First-principles data

| Formula | Space group | System | Theory | Result |
|---|---|---|---|---|
| Co4Rh | I4/m | +1% biaxial strain in the (001) plane | PBEsol+DMFT | Sommerfeld coefficient 66.80 mJ/(mol K²) |
| Nb<sub>2</sub>V<sub>2</sub>C<sub>3</sub> | C2/m, no. 12 | - | r2SCAN meta-GGA | energy above the ground-state hull 6 meV per atom; cohesive energy 7.09 eV atom⁻¹; electronic density of states at the Fermi level N(E<sub>F</sub>) 0.50 per eV per atom; γ<sub>band</sub> 8.19 mJ/(mol K²); density 6.73 g/cm^3 |
| SrAu4S3 | R-3c | - | PET-MAD, harmonic, at constant volume, on a structure that the potential relaxed and DFT didn't | lattice specific heat C<sub>v</sub> at 298 K (harmonic phonons, ML potential) 186.4 J/(mol K) |
| Ca<sub>5</sub>InGa<sub>2</sub> | I4/mcm, no. 140 | - | r2SCAN meta-GGA | energy above the ground-state hull 0.0 meV per atom; cohesive energy 2.79 eV atom⁻¹; electronic density of states at the Fermi level N(E<sub>F</sub>) 0.55 per eV per atom; γ<sub>band</sub> 10.40 mJ/(mol K²); density 3.11 g/cm^3 |